Task: estimate the PBEsol+D3(BJ) result for Tl₂H₂TeSe (P-1, triclinic) (remark: doubtful: it includes the strain energy of another functional's geometry).
Answer: ΔE_mix vs. P-1 TlHSe and P-1 TlHTe 4.611 meV per atom